Q: What does rSCAN give for WC-type TaC?
A: The volume of the conventional unit cell is 22.95 Å³, the number of formula units Z is 1 and the volume per atom is 11.48 Å³.

Q: What does GGA-PBEsol give for zinc-blende InSb (F-43m)?
A: The conventional cell volume (Z = 4) is 277.6 Å³ and the volume per atom is 34.70 Å³.